Simulation summary

According to r2SCAN + SOC, free carriers (electrons) in copper vanadium oxide Cu₃VO₄ (I-42m, no. 121) (remark: The undoped crystal's own electrons and holes change the coefficient by 10 μV/K or more up to 10¹⁹ per cm³ at 600 K and up to 10¹⁹ at 900 K, and the second set's often at heavier doping and lower temperature too. Those values hang on the gap, and on giving electrons and holes the same relaxation time. r2SCAN usually makes a gap too narrow. HSE06 gives these bands a gap of 1.79 eV) has a Seebeck coefficient (1e+18 cm⁻³ doping, 600 K) of -283 μV/K, a Seebeck coefficient (1e+19 cm⁻³ doping, 600 K) of -295 μV/K, a Seebeck coefficient (1e+20 cm⁻³ doping, 600 K) of -142 μV/K and a Seebeck coefficient (1e+21 cm⁻³ doping, 600 K) of -54 μV/K.
According to r2SCAN + SOC, electrons in nevskite (BiSe) (P-3m1) (remark: The undoped crystal's own electrons and holes change the coefficient by 10 μV/K or more up to 10²⁰ per cm³ at 300 K, up to 10²⁰ at 600 K and up to 10²⁰ at 900 K, and the second set's often at heavier doping and lower temperature too. Those values hang on the overlap, and on giving electrons and holes the same relaxation time. r2SCAN can close a real gap. HSE06 gives these bands no gap) has a Seebeck coefficient (1e+18 cm⁻³ doping, 600 K) of -40 μV/K, a Seebeck coefficient (1e+19 cm⁻³ doping, 600 K) of -44 μV/K and a Seebeck coefficient (1e+20 cm⁻³ doping, 600 K) of -70 μV/K.
According to r2SCAN + SOC, free carriers (electrons) in Ba₃S₂Te (P-3m1, no. 164) has a Seebeck coefficient (1e+18 cm⁻³ doping, 600 K) of -590 μV/K, a Seebeck coefficient (1e+19 cm⁻³ doping, 600 K) of -393 μV/K, a Seebeck coefficient (1e+20 cm⁻³ doping, 600 K) of -203 μV/K and a Seebeck coefficient (1e+21 cm⁻³ doping, 600 K) of -60 μV/K.
According to r2SCAN + SOC, positive charge carriers (holes) in CaFe2O4-type BaLa₂O₄ has a Seebeck coefficient (1e+18 cm⁻³ doping, 600 K) of 784 μV/K, a Seebeck coefficient (1e+19 cm⁻³ doping, 600 K) of 586 μV/K, a Seebeck coefficient (1e+20 cm⁻³ doping, 600 K) of 388 μV/K and a Seebeck coefficient (1e+21 cm⁻³ doping, 600 K) of 196 μV/K.
At the HSE06 + SOC level, free carriers (electrons) in lanthanum yttrium sulfide La₃YS₆ (R-3, no. 148) shows a Seebeck coefficient (1e+18 cm⁻³ doping, 600 K) of -727 μV/K, a Seebeck coefficient (1e+19 cm⁻³ doping, 600 K) of -529 μV/K, a Seebeck coefficient (1e+20 cm⁻³ doping, 600 K) of -330 μV/K and a Seebeck coefficient (1e+21 cm⁻³ doping, 600 K) of -127 μV/K.
At the r2SCAN + SOC level, free carriers (electrons) in double perovskite Ba₂MoO₆Zn shows a Seebeck coefficient (1e+18 cm⁻³ doping, 600 K) of -742 μV/K, a Seebeck coefficient (1e+19 cm⁻³ doping, 600 K) of -544 μV/K, a Seebeck coefficient (1e+20 cm⁻³ doping, 600 K) of -346 μV/K and a Seebeck coefficient (1e+21 cm⁻³ doping, 600 K) of -159 μV/K.
According to r2SCAN + SOC, free carriers (electrons) in silver palladium oxide Ag₂PdO₂ (Immm, no. 71) (remark: The undoped crystal's own electrons and holes change the coefficient by 10 μV/K or more up to 10¹⁸ per cm³ at 300 K, up to 10¹⁹ at 600 K and up to 10²⁰ at 900 K, and the second set's often at heavier doping and lower temperature too. Those values hang on the gap, and on giving electrons and holes the same relaxation time. r2SCAN usually makes a gap too narrow. HSE06 gives these bands a gap of 1.10 eV) has a Seebeck coefficient (1e+18 cm⁻³ doping, 600 K) of -65 μV/K, a Seebeck coefficient (1e+19 cm⁻³ doping, 600 K) of -173 μV/K, a Seebeck coefficient (1e+20 cm⁻³ doping, 600 K) of -205 μV/K and a Seebeck coefficient (1e+21 cm⁻³ doping, 600 K) of -71 μV/K.
According to r2SCAN + SOC, positive charge carriers (holes) in Ba₂O₈Si₃ (P2₁, no. 4) (remark: The holes are so heavy that they may hop rather than move in bands, which the calculation assumes) has a Seebeck coefficient (1e+18 cm⁻³ doping, 600 K) of 769 μV/K, a Seebeck coefficient (1e+19 cm⁻³ doping, 600 K) of 571 μV/K, a Seebeck coefficient (1e+20 cm⁻³ doping, 600 K) of 372 μV/K and a Seebeck coefficient (1e+21 cm⁻³ doping, 600 K) of 173 μV/K.
At the HSE06 + SOC level, holes in BaMg5Si3 (Cmcm) shows a Seebeck coefficient (1e+18 cm⁻³ doping, 600 K) of 8 μV/K, a Seebeck coefficient (1e+19 cm⁻³ doping, 600 K) of 52 μV/K, a Seebeck coefficient (1e+20 cm⁻³ doping, 600 K) of 155 μV/K and a Seebeck coefficient (1e+21 cm⁻³ doping, 600 K) of 59 μV/K.
According to HSE06 + SOC, positive charge carriers (holes) in AsCdInS (R3m, no. 160) has a Seebeck coefficient (1e+18 cm⁻³ doping, 600 K) of 496 μV/K, a Seebeck coefficient (1e+19 cm⁻³ doping, 600 K) of 305 μV/K, a Seebeck coefficient (1e+20 cm⁻³ doping, 600 K) of 153 μV/K and a Seebeck coefficient (1e+21 cm⁻³ doping, 600 K) of 64 μV/K.
At the r2SCAN + SOC level, positive charge carriers (holes) in CCaCsFO₃ (P-62m, no. 189) (remark: The holes are so heavy that they may hop rather than move in bands, which the calculation assumes) shows a Seebeck coefficient (1e+18 cm⁻³ doping, 600 K) of 728 μV/K, a Seebeck coefficient (1e+19 cm⁻³ doping, 600 K) of 530 μV/K, a Seebeck coefficient (1e+20 cm⁻³ doping, 600 K) of 330 μV/K and a Seebeck coefficient (1e+21 cm⁻³ doping, 600 K) of 123 μV/K.
At the r2SCAN + SOC level, positive charge carriers (holes) in intermetallic Li₂IrIn (F-43m, no. 216) (remark: The undoped crystal's own electrons and holes change the coefficient by 10 μV/K or more up to 10²¹ per cm³ at 300 K, up to 10²¹ at 600 K and up to 10²¹ at 900 K, and the second set's often at heavier doping and lower temperature too. Those values, of which some even have their sign reversed, hang on the overlap, and on giving electrons and holes the same relaxation time. HSE06 gives these bands no gap) shows a Seebeck coefficient (1e+18 cm⁻³ doping, 600 K) of -10 μV/K, a Seebeck coefficient (1e+19 cm⁻³ doping, 600 K) of -10 μV/K, a Seebeck coefficient (1e+20 cm⁻³ doping, 600 K) of -10 μV/K and a Seebeck coefficient (1e+21 cm⁻³ doping, 600 K) of -11 μV/K.